DFT results

r2SCAN+rVV10 run on Fm-3m InTe(111) on P63mc CdSe(0001)A finished: minimum interfacial distance = 2.83 Å, interface dipole (ID) = -0.66 eV
r2SCAN+rVV10 run on P4/mbm Nb₃Si₂ (100)/P4̄m2 Si₃Ge (110) [diamond structure (100)] junction finished: minimum interfacial distance = 2.31 Å, interface dipole (ID) = -1.07 eV
r2SCAN+rVV10 run on P4/mmm MnPd(001) on P4/nmm PrSF(001) finished: minimum interfacial distance = 2.71 Å
r2SCAN+rVV10 run on Fm3̄m Cu (100)/R3̄c PrAlO₃ (011̄2) junction finished: minimum interfacial distance = 2.08 Å
r2SCAN+rVV10 run on C2/c Cu₆Sn₅ (001)/P4/mmm K₂PdCl₄ (201) junction finished: minimum interfacial distance = 2.28 Å, interface dipole (ID) = 0.10 eV
r2SCAN+rVV10 run on Pm3̄m Ni₃Ge (100)/I4̄ Cu₂ZnSnS₄ (001) junction finished: minimum interfacial distance = 2.15 Å, interface dipole (ID) = 1.28 eV
r2SCAN+rVV10 run on Pm3̄m BaMoO₃ (111)/Pnma SrCO₃ (100) junction finished: minimum interfacial distance = 2.23 Å, interface dipole (ID) = 1.74 eV
r2SCAN+rVV10 run on P3₂21 SiO₂ (101̄0)/F4̄3m ZnSe (110) junction finished: minimum interfacial distance = 1.83 Å
r2SCAN+rVV10 run on I4/mmm TiGa₃ (001)/F4̄3m InP (100) junction finished: minimum interfacial distance = 2.43 Å
r2SCAN+rVV10 run on Cmcm Nb₂B₃ (010)/P2₁ Te₂O₅ (001) junction finished: minimum interfacial distance = 1.92 Å, interface dipole (ID) = -2.36 eV
r2SCAN+rVV10 run on Im-3m K(110) on P63mc CdSe(11-20) finished: minimum interfacial distance = 3.11 Å, interface dipole (ID) = -1.69 eV
r2SCAN+rVV10 run on P2₁/c Pt₅Se₄ (001)/I4/m CsAgO (101) junction finished: minimum interfacial distance = 2.06 Å, interface dipole (ID) = 2.75 eV